Simulation summary

Within r2SCAN+rVV10, Cs2 Se4 Si1 Zn1 [Fddd] is found to have a computed energy band gap of 2.89 eV. amorphous Hf60Al20Zr14Si6 oxide was studied in r2SCAN+rVV10 (remark: a learned potential made the glass; this method failed its lab check; its conductivities tend to be low), where its Allen-Feldman thermal conductivity at room temperature equals 0.822 W/m·K and its thermal diffusivity (300 K) equals 0.328 mm²/s.